Formula, Space group, Functional, Result
CaN3NbO3ScTa, "R3, No. 146", DFT-HSE06, formation energy from the elements -2.19 eV atom⁻¹
Ge3Mg2O8, "C2/m, No. 12", "a learned potential, at 300 K with vibrations, on a structure that the potential relaxed and DFT didn't", vibrationally corrected equilibrium volume at room temperature (machine learning interatomic potential) 10.27 Å3/atom
intermetallic MgPd2Ag2, "C2/m, No. 12", DFT-r2SCAN, ω_p 6.66 eV; √⟨v_F²⟩ 9.28 ×10⁵ m/s; electrical resistivity times electron MFP 10.6 ×10⁻¹⁶ Ω m²; lowest plasma frequency ω_p 6.46 eV; ħω_p (max) 6.78 eV; resistivity–mean free path product along the best axis 9.77 ×10⁻¹⁶ Ω m²
Y4PtAg3, P4/mmm, DFT-r2SCAN, bulk elastic modulus 82 GPa